With LDA+U, we obtain for CrCs₂F₆Rb (Fm3̄m) a magnetic moment of 3.0 μB per formula unit.
Calculations on Cu₃GeMn₂ (P6₃/mmc) with GGA-PBEsol (remark: not the ground state) yield a magnetic moment per formula unit of 7.23 μB.